Formula  Space group  Functional  Volume from machine-learning force field relaxation without DFT refinement [Å^3/atom]  Formation energy (MLIP relaxation, no DFT) [eV atom⁻¹]  Energy above hull after MLIP-only relaxation [meV per atom]
WTc3AlB4  Imm2  a learned potential, which relaxed it where DFT didn't  10.74  -0.234  189
Zr4PdSb  I422, #97  the learned potential PET-MAD, at its own relaxed structure and not DFT's  21.75  -0.603  27
LaRh4Ge12  Im-3  a learned potential, which relaxed it where DFT didn't  18.40  -0.283  163
GdO3H4Cl  P21/m, #11  a learned potential, which relaxed it where DFT didn't  10.88  -1.902  28
LiBa2S2Br2  I4/mmm  a learned potential, which relaxed it where DFT didn't  27.06  -2.025  134
Rh2H3  P4/nmm, #129  a learned potential, which relaxed it where DFT didn't  7.26  0.153  161
RbMn2O4  Imma, #74  the learned potential PET-OMATPES, at its own relaxed structure and not DFT's  13.76  -1.901  145
BeB2O4  R3c  a learned potential, which relaxed it where DFT didn't  9.35  -2.765  65
Hf3Nb2Ir3  P63/mcm, #193  a learned potential, which relaxed it where DFT didn't  17.86  -0.749  9
Mn3Ga2O8  Cm, #8  a learned potential, which relaxed it where DFT didn't  10.28  -2.029  54
KAsO2  Cc  the learned potential PET-MAD, at its own relaxed structure and not DFT's  18.47  -1.598  73
RbSr3AuO6  R-3c  a learned potential, which relaxed it where DFT didn't  15.42  -1.991  63